DFT results

Q: What does r²SCAN give for CaIr2Zn2B (No. 123)?
A: The minimum iridium–boron bond distance d_min is 2.06 Å, the nearest-neighbour spacing d(Zn–Zn) is 2.44 Å and the minimum calcium–boron bond distance d_min is 2.81 Å.

Q: What does r²SCAN give for KTlZnF6 (P-31c)?
A: The minimum zinc–fluorine bond distance d_min is 2.04 Å, the minimum thallium–fluorine bond distance d_min is 2.18 Å and the minimum potassium–fluorine bond distance d_min is 2.67 Å.

Q: What does r²SCAN+rVV10 give for Rb2AuInBr6 (No. 1)?
A: The minimum gold–bromine bond distance d_min is 2.40 Å, the minimum indium–bromine bond distance d_min is 2.59 Å and the minimum rubidium–bromine bond distance d_min is 3.38 Å.

Q: What does r²SCAN give for YRu2Ga3 (No. 63)?
A: The minimum ruthenium–gallium bond distance d_min is 2.46 Å and the minimum yttrium–gallium bond distance d_min is 2.94 Å.

Q: What does r²SCAN give for Ca2RhPdSn4 (No. 38)?
A: The minimum rhodium–tin bond distance d_min is 2.74 Å, the minimum palladium–tin bond distance d_min is 2.78 Å, the minimum calcium–rhodium bond distance d_min is 3.02 Å and the minimum calcium–palladium bond distance d_min is 3.03 Å.

Q: What does r²SCAN+rVV10 give for C7H6N4S (No. 2)?
A: The minimum carbon–hydrogen bond distance d_min is 1.09 Å, the minimum carbon–nitrogen bond distance d_min is 1.16 Å, the nearest-neighbour spacing d(C–C) is 1.39 Å and the minimum nitrogen–sulfur bond distance d_min is 1.63 Å.

Q: What does r²SCAN give for Y3NiSn3 (No. 12)?
A: The minimum nickel–tin bond distance d_min is 2.55 Å, the nearest-neighbour spacing d(Sn–Sn) is 2.98 Å and the minimum yttrium–tin bond distance d_min is 3.02 Å.

Task: estimate the r²SCAN+rVV10 result for K2In3Cl8 (C2/m).
Answer: minimum indium–chlorine bond distance d_min 2.48 Å and minimum potassium–chlorine bond distance d_min 3.03 Å

Task: estimate the r²SCAN result for Cr2GeN (No. 166).
Answer: minimum chromium–nitrogen bond distance d_min 2.04 Å and minimum chromium–germanium bond distance d_min 2.66 Å

Task: estimate the r²SCAN result for Mg8Bi (I4/mmm).
Answer: nearest-neighbour spacing d(Mg–Mg) 3.11 Å and minimum magnesium–bismuth bond distance d_min 3.23 Å

Q: What does r²SCAN+rVV10 give for Pt3AuBi8 (No. 148)?
A: The minimum platinum–bismuth bond distance d_min is 2.77 Å and the minimum gold–bismuth bond distance d_min is 2.87 Å.

Task: estimate the r²SCAN result for RhPt2 (No. 164).
Answer: minimum rhodium–platinum bond distance d_min 2.73 Å

Task: estimate the r²SCAN result for Ni6Pt2Ge (No. 12).
Answer: minimum nickel–germanium bond distance d_min 2.43 Å, nearest-neighbour spacing d(Ni–Ni) 2.44 Å and minimum nickel–platinum bond distance d_min 2.55 Å

Q: What does r²SCAN give for Er5Ni2In4 (No. 55)?
A: The minimum erbium–nickel bond distance d_min is 2.70 Å, the minimum nickel–indium bond distance d_min is 2.81 Å and the minimum erbium–indium bond distance d_min is 3.11 Å.

Q: What does r²SCAN give for ScAlCr2S6 (No. 146)?
A: The minimum aluminum–sulfur bond distance d_min is 2.39 Å, the minimum chromium–sulfur bond distance d_min is 2.39 Å and the minimum scandium–sulfur bond distance d_min is 2.53 Å.

Task: estimate the r²SCAN+rVV10 result for Rb2MnGeTe4 (I-42m).
Answer: minimum germanium–tellurium bond distance d_min 2.61 Å, minimum manganese–tellurium bond distance d_min 2.77 Å and nearest-neighbour spacing d(Rb–Rb) 3.56 Å

Q: What does r²SCAN give for rock-salt HoSe (Fm-3m)?
A: The minimum holmium–selenium bond distance d_min is 2.85 Å.

Task: estimate the r²SCAN+rVV10 result for HgAsS2Br (No. 11).
Answer: minimum arsenic–sulfur bond distance d_min 2.23 Å, minimum mercury–sulfur bond distance d_min 2.38 Å and minimum mercury–bromine bond distance d_min 2.50 Å

Q: What does r²SCAN give for LaNi3Cu (Imma)?
A: The nearest-neighbour spacing d(Ni–Ni) is 2.35 Å, the minimum nickel–copper bond distance d_min is 2.38 Å and the minimum lanthanum–nickel bond distance d_min is 2.97 Å.

Q: What does r²SCAN give for TiNi2Al3 (No. 123)?
A: The minimum nickel–aluminum bond distance d_min is 2.47 Å and the minimum titanium–aluminum bond distance d_min is 2.82 Å.

Q: What does r²SCAN+U give for Y3Fe2Ga3O12 (No. 230)?
A: The minimum gallium–oxygen bond distance d_min is 1.84 Å, the minimum iron–oxygen bond distance d_min is 2.03 Å and the minimum yttrium–oxygen bond distance d_min is 2.35 Å.

Q: What does r²SCAN+rVV10 give for CsLa2AgS4 (No. 63)?
A: The minimum silver–sulfur bond distance d_min is 2.53 Å, the minimum lanthanum–sulfur bond distance d_min is 2.87 Å and the minimum cesium–sulfur bond distance d_min is 3.38 Å.

Task: estimate the r²SCAN+rVV10 result for BaEuMgAs2 (No. 36).
Answer: minimum magnesium–arsenic bond distance d_min 2.65 Å, minimum europium–arsenic bond distance d_min 3.00 Å and minimum barium–arsenic bond distance d_min 3.31 Å

Task: estimate the r²SCAN result for La5Mg4In4 (No. 87).
Answer: minimum magnesium–indium bond distance d_min 2.94 Å and minimum lanthanum–indium bond distance d_min 3.37 Å